MgBa5S6 [C2/m, No. 12] by SevenNet-0 (machine-learned potential) → Hill shear modulus 19.04 GPa, Young's modulus E in the Hill approximation 49.57 GPa, Poisson's ratio νH in the Hill approximation 0.302, polycrystalline longitudinal elastic wave velocity vl 4.081 km s⁻¹, S-wave velocity of the polycrystalline material 2.175 km s⁻¹, Debye temperature ΘD from the average sound velocity 230.1 K
moganite (SiO2) [C2/c] by DFT-r2SCAN → a-axis lattice constant 13.79 angstrom, unit cell dimension b 4.867 angstrom, c-axis lattice parameter 8.713 angstrom, mass density 2.629 g/cm³, mean nearest-neighbor separation 1.612 angstrom, β (conventional cell) 128.9 degrees [experimental value: SiO2 (hexagonal quartz-like): density = 2.65 g/cm³]
γ-UNa2F6 by r2SCAN+U → absolute value of the spin moment μS at the U site (SOC included) 1.59 μB
Ba3SiGe2O9 [R-3m, No. 166] by rigid-ion Morse (force field) → Hill shear modulus 71.44 GPa, Young's modulus E in the Hill approximation 182.1 GPa, second-order elastic constant C11 224.2 GPa, second-order elastic constant C12 90.49 GPa, second-order elastic constant C13 58.03 GPa, second-order elastic constant C33 360.9 GPa
IrSmSi3 [I4mm, No. 107], conduction electrons by r2SCAN + SOC (remark: The undoped crystal's own electrons and holes change the coefficient by 10 μV/K or more up to 10²¹ per cm³ at 300 K, up to 10²¹ at 600 K and up to 10²¹ at 900 K, and the second set's often at heavier doping and lower temperature too. Those values, of which some even have their sign reversed, hang on the overlap, and on giving electrons and holes the same relaxation time. In the DFT code and without spin-orbit coupling, HSE06 gives these bands no gap) → S (600 K, doping 1e+18 cm⁻³) 4 μV K⁻¹, S (600 K, doping 1e+19 cm⁻³) 4 μV K⁻¹, S (600 K, doping 1e+20 cm⁻³) 4 μV K⁻¹, S (600 K, doping 1e+21 cm⁻³) 2 μV K⁻¹
C8H10FNO [P-1, No. 2] by rVV10 → volume per atom 8.5 Å³ per atom
Cd2SO6H2 [C2/c, No. 15], conduction electrons by HSE06 + SOC → peak thermoelectric power factor per relaxation time at 300 K 2.7 ×10¹⁰ W/(m K² s), peak thermoelectric power factor per relaxation time at 600 K 7.6 ×10¹⁰ W/(m K² s), peak thermoelectric power factor per relaxation time at 900 K 14 ×10¹⁰ W/(m K² s)
Sr2MnSbO6 [I4/m] by r2SCAN+U → C11 285 GPa, C12 89.5 GPa, C13 103 GPa, C33 200 GPa, C44 69.5 GPa, C66 104 GPa
AlFeLa3S7 [P63, No. 173] by DFT-r2SCAN → formation energy from the elements -1.96 eV/atom
Ga2CuY2 [C2/m, No. 12] by DFT-r2SCAN → perceptual lightness L* 73, a* (CIELAB colour) 6, b* value 6, chroma in the CIE L*a*b* colour space 9
AgAuTiMg [F-43m, No. 216] by DFT-HSE06 (remark: doubtful: it includes the strain energy of another functional's geometry) → formation energy from the elements -0.24 eV/atom
Sn2BiNaS4 [Fmm2, No. 42] by DFT-r2SCAN → real part of the dielectric function at 633 nm 15, imaginary part of the dielectric constant at a wavelength of 633 nm 12
VSbS3 [Pnma, No. 62] by r2SCAN+rVV10 → V 3d PDOS per atom integrated over occupied states 3.7, VBM-referenced center of mass of the occupied V 3d partial DOS -2.08 eV, Sb 5s PDOS per atom integrated over occupied states 1.8, VBM-referenced center of mass of the occupied Sb 5s partial DOS -8.96 eV, Sb 5p PDOS per atom integrated over occupied states 2.4, S 3p PDOS per atom integrated over occupied states 4.6
SnAu4Ba2Sb3 [P-4m2, No. 115] by r2SCAN+rVV10 → Vzz(Ba) 1.75 ×10²¹ V/m², electric field gradient asymmetry η at the barium nucleus 0.74, unsigned quadrupole coupling constant (QCC) of Ba 9.98 MHz, highest pure quadrupole resonance frequency of barium 5.43 MHz, Vzz(Sn) -19.3 ×10²¹ V/m², electric field gradient asymmetry η at the tin nucleus 0.00
rock-salt holmium phosphide, hole transport by DFT-HSE06 → S (900 K, doping 1e+18 cm⁻³) -13 μV K⁻¹, S (900 K, doping 1e+19 cm⁻³) -13 μV K⁻¹, S (900 K, doping 1e+20 cm⁻³) -7 μV K⁻¹, S (900 K, doping 1e+21 cm⁻³) 39 μV K⁻¹
SnAgLaTe3 [Cmcm, No. 63] by r2SCAN+rVV10 → electron effective mass along b 0.31 m0, electron effective mass along the a axis 0.39 m0, electron effective mass along c 0.60 m0